Simulation summary

When monoclinic Mg2NiGe2 (No. 12) is calculated with r2SCAN, the V/N is 17 Å3/atom.
We ran HSEsol on Ta5Pt (Cmmm) and found that its lowest ω_opt(Γ) (< 0 if imaginary) is 104.9 cm⁻¹.